Simulation summary

Calculations on α-Bi2O2(SeO3) with r2SCAN+rVV10 yield an elastic stiffness C44 of 34.2 GPa, an elastic stiffness C55 of 23.8 GPa and an elastic stiffness C66 of 15.9 GPa.